Computed values

r²SCAN run on Sc3Mg3PdPt2 [P-62m] finished: optical dielectric constant (real part, 633 nm) = -9.1, imaginary part of the dielectric constant at a wavelength of 633 nm = 18
r²SCAN run on Sc2CuSb4 [P-4m2] finished: optical dielectric constant (real part, 633 nm) = 2.4, imaginary part of the dielectric constant at a wavelength of 633 nm = 20